## manganese hexafluorosilicate [P2$_{1}$/c]
r2SCAN+U results
Curie–Weiss temperature: -2.7 K

## Ca7CuPt2O12 [C2]
DFT (r2SCAN) results
Curie–Weiss temperature: -3.0 K

## VSbP$_{2}$O$_{8}$ [P2$_{1}$/m]
r2SCAN+U results
Curie–Weiss temperature: -6.9 K

## VMgLi$_{2}$F$_{6}$ [R3]
r2SCAN+U results
Curie–Weiss temperature: -0.90 K